DFT results

At the r2SCAN level, Zr₃CoNi₄Si₄ in Pm shows a cell volume V of 166.5 Å³ and a number of formula units Z of 1. At the r2SCAN level, YNi₂Zn₄ in P4₂/mnm shows a unit cell volume of 209.0 Å³, a number of atoms in the cell of 14 and a volume per atom of 14.93 Å³. At the r2SCAN level, Ag₂BeSiS₄ in I4̄ shows a volume of the unit cell of 305.8 Å³ and a number of atoms in the cell of 16. According to r2SCAN+D3(BJ), Hf₂Pt₂AlSb in I4̄2d has a volume of the conventional unit cell (Z = 4) of 486.0 Å³ and a volume per atom of 20.25 Å³. According to r2SCAN+rVV10, K₂Pa₂NpSe₆ in C2/m has a volume of the conventional unit cell (22 atoms) of 713.9 Å³ and a volume per atom of 32.45 Å³. According to r2SCAN+rVV10, SrSnSe2 in Cm has a unit cell volume (8 atoms) of 235.1 Å³. According to MACE-MPA-0 (machine-learned potential), zinc-blende BP has a cell volume V (8 atoms) of 92.87 Å³ and a volume per atom of 11.61 Å³. According to r2SCAN+rVV10, Ti₂GeAs₃ in P4̄m2 has a conventional cell volume of 99.34 Å³ and a number of formula units Z of 1. At the r2SCAN level, Pr₇Ni₂Si₅ in Pnma shows a unit cell volume of 1378 Å³ and a number of atoms in the cell of 56. At the PBEsol+U level, KLaTi₂O₆ in I4̄2m shows a unit cell volume (Z = 2) of 238.0 Å³. According to LAK, La2Zr2O7 in Fd-3m has a unit-cell volume (Z = 8) of 1298 Å³. According to PET-OMat-S (machine-learned potential), GdSbO₄ in P2/c has a cell volume (12 atoms) of 160.3 Å³. At the r2SCAN level, La₂InSiH₃ in Amm2 shows a volume of the conventional unit cell (14 atoms) of 237.9 Å³. At the optB88-vdW level, TaRhCu₄ in F4̄3m shows a cell volume of 309.0 Å³ and a number of formula units Z of 4. According to MACE-MPA-0 (machine-learned potential), ZrVF6 in I4/mmm has a unit-cell volume of 283.0 Å³ and a number of atoms in the cell of 16. At the HSE06 level, Na₂NiH₄ in I4/mmm shows a unit cell volume of 136.0 Å³ and a number of atoms in the cell of 14. At the PBEsol level, SrNi₂Ge₂ in I4/mmm shows a unit cell volume (10 atoms) of 173.0 Å³. At the SevenNet-0+D3(BJ) (machine-learned potential) level, Cs₂PdF₃Br in Amm2 shows a cell volume (Z = 2) of 374.7 Å³. According to r2SCAN+SOC, YRhAuCu in Pmmm has a unit cell volume of 67.36 Å³, a number of atoms in the cell of 4 and a volume per atom of 16.84 Å³. At the r2SCAN+D4 level, rhombohedral TiF₃ in R3̄c shows a unit cell volume (hexagonal axes, 24 atoms) of 335.3 Å³. According to r2SCAN+rVV10, Ag4Te3 in Fd-3m has a volume of the conventional unit cell of 1572 Å³ and a number of atoms in the cell of 56. According to r2SCAN+D4, CuAuCl₄ in Pccm has a unit cell volume (12 atoms) of 296.8 Å³. At the PBEsol level, anatase-type ZrO₂ shows a cell volume V (Z = 4) of 170.3 Å³. At the LDA level, Sc₂Ge₂Te₅ in P3̄m1 shows a conventional cell volume of 244.2 Å³, a number of formula units Z of 1 and a volume per atom of 27.13 Å³. At the r2SCAN+D3(BJ)-ATM level, Re₄S₅Se₃ in Cm shows a conventional cell volume of 457.9 Å³ and a number of formula units Z of 2. At the MACE-MPA-0 (machine-learned potential) level, In3Al2N2P3 in R3m shows a cell volume (hexagonal axes, Z = 3) of 592.8 Å³ and a volume per atom of 19.76 Å³. At the MACE-MPA-0+D3(BJ) (machine-learned potential) level, Al₂SeS in P3m1 shows a cell volume V of 187.5 Å³ and a number of formula units Z of 2. According to PBEsol, TiZrV2Si2 in I4mm has a unit cell volume of 180.9 Å³ and a number of formula units Z of 2. According to r2SCAN+rVV10, C22H12S4 in P-1 (remark: doubtful: the cell isn't fully relaxed) has a unit cell volume (Z = 2) of 813.7 Å³. At the r2SCAN+rVV10 level, Ni₄AlPSe₄ in P3̄m1 shows a unit-cell volume (20 atoms) of 348.2 Å³ and a volume per atom of 17.41 Å³. According to r2SCAN, Li₂SiTeO₆ in R3 has a unit cell volume (hexagonal axes) of 295.2 Å³ and a number of formula units Z of 3. At the r2SCAN level, MgZrO3 in R3c shows a cell volume (hexagonal axes) of 344.0 Å³ and a number of atoms in the cell of 30.